Computed values

[r²SCAN+rVV10] Rb3Mg2Cl7 [I4/mmm]: electron effective mass in the ab plane = 0.40 m₀, conduction-band effective mass along c = 0.54 m₀
[DFT-r2SCAN] V2Ru2SbAs [Pm, #6]: effective electron mass at 9° to the [101] direction = 0.55 m₀, effective electron mass at 9° to the [10−1] direction = 0.58 m₀, conduction-band effective mass along b = 0.60 m₀